Calculated properties

r²SCAN run on Hg₃SeTe₂ (Cc, no. 9) finished: volume of the unit cell (24 atoms) = 804.4 Å³, volume per atom = 33.52 Å³
PET-OMAD-S (machine-learned potential) run on In₄AsP₃ (Cc, no. 9) finished: volume of the unit cell = 835.0 Å³, number of formula units Z = 4
PBEsol run on Au5Sn (R32) finished: volume of the unit cell (hexagonal axes, 18 atoms) = 321.8 Å³
optB88-vdW run on HfZrW4 (F-43m) finished: volume of the unit cell = 444.8 Å³, number of formula units Z = 4
r2SCAN+U+rVV10 run on CuFeCl₄ (P4̄2c, no. 112) finished: volume of the unit cell (Z = 2) = 281.8 Å³
optB86b-vdW run on MgGa₂As₂Se₄ (P3̄m1, no. 164) finished: volume of the unit cell = 221.5 Å³, number of atoms in the cell = 9
PBE run on Ag3VO4 (I-42m) finished: volume of the unit cell = 252.1 Å³, number of atoms in the cell = 16
r2SCAN+rVV10 run on ZnPbGeO₄ (Pmc2₁, no. 26) finished: volume of the unit cell = 179.2 Å³, number of formula units Z = 2
r²SCAN run on SrLa₄Ge₂BiO (I4/mcm, no. 140) finished: volume of the unit cell (Z = 4) = 1069 Å³
r2SCAN+rVV10 run on AlPO₄ (C2, no. 5) finished: volume of the unit cell = 770.9 Å³, number of formula units Z = 8, volume per atom = 16.06 Å³
MACE-MPA-0 (machine-learned potential) run on FeRuRh₈Ni₂ (Cm, no. 8) finished: volume of the unit cell = 324.2 Å³, number of formula units Z = 2
PBE run on Ca3Ti3Ni4Si4 (P-3m1) finished: volume of the unit cell = 278.9 Å³, number of formula units Z = 1, volume per atom = 19.92 Å³
r2SCAN+U run on Mn₂F₅ (C222₁, no. 20) finished: volume of the unit cell (Z = 4) = 343.3 Å³
r²SCAN run on InAl₃As₂Sb₂ (R3m, no. 160) finished: volume of the unit cell (hexagonal axes) = 660.4 Å³, number of formula units Z = 3, volume per atom = 27.52 Å³
r²SCAN run on In2NAs (P3m1) finished: volume of the unit cell (Z = 3) = 257.4 Å³
r²SCAN run on La₂SeS₂ (Pnma, no. 62) finished: volume of the unit cell = 531.0 Å³, number of atoms in the cell = 20